Computed values

When ZnCrSF5 (space group P1) is calculated with r2SCAN+U and HSE06, the vibrational frequency with the highest IR intensity is 539 1/cm, the highest infrared intensity among the vibrational modes is 498 km/mol, the total integrated IR intensity is 2223 km/mol and the highest polar LO phonon frequency is 650 1/cm. When Zn2MnWN4 (space group I-42m) is calculated with r2SCAN and HSE06, the vibrational frequency with the highest IR intensity is 699 1/cm, the highest infrared intensity among the vibrational modes is 4051 km/mol, the total integrated IR intensity is 8415 km/mol and the highest polar LO phonon frequency is 820 1/cm. We ran r2SCAN+U and HSE06 on LiCeP4O12 (space group C2/c) and found that its vibrational frequency with the highest IR intensity is 1229 1/cm, its highest infrared intensity among the vibrational modes is 2817 km/mol, its total integrated IR intensity is 13866 km/mol and its highest polar LO phonon frequency is 1332 1/cm. We ran r2SCAN+U and HSE06 on Rb2V3O8 (space group P4bm) and found that its vibrational frequency with the highest IR intensity is 809 1/cm, its highest infrared intensity among the vibrational modes is 3434 km/mol, its total integrated IR intensity is 9997 km/mol and its highest polar LO phonon frequency is 1050 1/cm. When CsWCl6 (cesium hexachlorotungstate(V)) (space group C2/c) is calculated with r2SCAN+U+rVV10 and HSE06, the vibrational frequency with the highest IR intensity is 310 1/cm, the highest infrared intensity among the vibrational modes is 361 km/mol, the total integrated IR intensity is 1438 km/mol and the highest polar LO phonon frequency is 358 1/cm. When KY(TeO3)2 (space group Pnma) is calculated with r2SCAN, the vibrational frequency with the highest IR intensity is 692 1/cm, the highest infrared intensity among the vibrational modes is 1779 km/mol, the total integrated IR intensity is 5911 km/mol and the highest polar LO phonon frequency is 821 1/cm. When ZnCoFe4O8 (space group F-43m) is calculated with r2SCAN+U and HSE06, the vibrational frequency with the highest IR intensity is 319 1/cm, the highest infrared intensity among the vibrational modes is 6955 km/mol, the total integrated IR intensity is 11127 km/mol and the highest polar LO phonon frequency is 643 1/cm. When CuMg2F6 (space group P42/mnm) is calculated with r2SCAN and HSE06, the vibrational frequency with the highest IR intensity is 491 1/cm, the highest infrared intensity among the vibrational modes is 751 km/mol, the total integrated IR intensity is 2345 km/mol and the highest polar LO phonon frequency is 620 1/cm.